{"formula": "Ti2Mg6ScLiC", "sg": "No. 156", "xc": "DFT (r2SCAN)", "cell volume V (Z = 1) [Å³]": 217.7}
{"formula": "ZnTe", "sg": "No. 216", "xc": "r2SCAN+rVV10", "volume of the conventional unit cell [Å³]": 225.0, "number of atoms in the cell": 8}
{"formula": "K4Ni3Mn5O18", "sg": "P1", "xc": "r2SCAN+U", "cell volume V [Å³]": 393.0, "number of formula units Z": 1, "volume per atom [Å³]": 13.10}
{"formula": "CdPb4S3Se2", "sg": "No. 160", "xc": "SevenNet-0 (machine-learned potential)", "unit cell volume (hexagonal axes) [Å³]": 806.0, "number of formula units Z": 3, "volume per atom [Å³]": 26.87}